At the LDA level, Ru3Mo3P2 (Pm) shows a volume of the unit cell of 111.0 Å³, a number of formula units Z of 1 and a volume per atom of 13.87 Å³.